Q: What does PET-OMAD-S (machine-learned potential) give for YSc$_2$InN$_4$ (Cmme)?
A: The cell volume V is 394.3 Å³ and the number of formula units Z is 4.

Q: What does r²SCAN give for Fe9Ga2Ge3Te8 (P-6m2)?
A: The cell volume V (22 atoms) is 491.7 Å³ and the volume per atom is 22.35 Å³.

Task: estimate the PET-OMat-S (machine-learned potential) result for B2 NiGa (Pm-3m).
Answer: cell volume V (2 atoms) 24.71 Å³

Q: What does r²SCAN give for Nb5Ir5Ga3As2 (I-4m2)?
A: The cell volume V (30 atoms) is 539.1 Å³.

Task: estimate the PBE result for D0a NbNi$_3$.
Answer: cell volume V 99.20 Å³ and number of atoms in the cell 8

Task: estimate the PBE result for CoNi3Si8 (Pmmm).
Answer: cell volume V 158.4 Å³ and number of formula units Z 1

Task: estimate the SOGGA11-X result for InGa$_2$Al$_3$N$_6$ (P3m1).
Answer: cell volume V (Z = 1) 139.0 Å³

Q: What does PET-MAD-S 1.6 (machine-learned potential) give for CoNi$_2$Al$_3$ (P4/mmm)?
A: The cell volume V is 69.49 Å³ and the number of formula units Z is 1.

Q: What does r²SCAN give for YAg$_7$Al$_5$ (Imm2)?
A: The cell volume V is 452.7 Å³, the number of formula units Z is 2 and the volume per atom is 17.41 Å³.

Task: estimate the r²SCAN result for ZnGaN$_2$ (R3m).
Answer: cell volume V (hexagonal axes) 867.6 Å³, number of atoms in the cell 72 and volume per atom 12.05 Å³

Q: What does PBE give for AgZr$_2$ (I4/mmm)?
A: The cell volume V (6 atoms) is 128.9 Å³ and the volume per atom is 21.48 Å³.

Q: What does HSE06 give for Hf$_3$RhFe$_2$Al$_3$ (P-62m)?
A: The cell volume V (Z = 1) is 141.8 Å³ and the volume per atom is 15.76 Å³.

Q: What does MACE-MPA-0 (machine-learned potential) give for MgLaLuO$_4$ (I4mm)?
A: The cell volume V (Z = 2) is 178.2 Å³.

Q: What does PBEsol give for ZrInAl$_2$ (I-4m2)?
A: The cell volume V (8 atoms) is 149.2 Å³.

Task: estimate the r²SCAN result for SrNi$_5$Si$_2$P (Cmcm).
Answer: cell volume V 496.1 Å³, number of atoms in the cell 36 and volume per atom 13.78 Å³

Q: What does PBEsol give for In2AlNP2 (P3m1)?
A: The cell volume V is 121.6 Å³ and the number of atoms in the cell is 6.